Calculated properties

Crystal	Space group	Theory	Result
Ni4BSi	P4/mmm	optB88-vdW	unit-cell volume (6 atoms) 66.57 Å³; volume per atom 11.10 Å³
In6IBr5	C2/m	r²SCAN+rVV10	volume of the unit cell 814.3 Å³; number of atoms in the cell 24; volume per atom 33.93 Å³
GdTaSbO	P4/nmm	PBEsol	unit cell volume (8 atoms) 154.5 Å³; volume per atom 19.32 Å³
WMo2S2Se4	P3m1	r²SCAN+D3(BJ)	unit-cell volume 181.4 Å³; number of atoms in the cell 9
Hf2ZrPt3Zn3	Amm2	PET-OMat-S (machine-learned potential)	volume of the conventional unit cell (Z = 2) 313.7 Å³
MgHg4SeTe4	Imm2	r2SCAN	volume of the conventional unit cell 673.8 Å³; number of formula units Z 2; volume per atom 33.69 Å³
BeAg2I4	I-42m	r2SCAN	unit cell volume 496.5 Å³; number of formula units Z 2
Ba2Pd5Ag5	Pmmm	r2SCAN	unit-cell volume 249.0 Å³; number of formula units Z 1